formula  space group  functional  magnetic moment per formula unit [μB]
NpCe<sub>2</sub>Li<sub>3</sub>Se<sub>6</sub>  C2/m  DFT-r2SCAN  0.00
PbBa  P4/mmm  DFT-PBE  0.00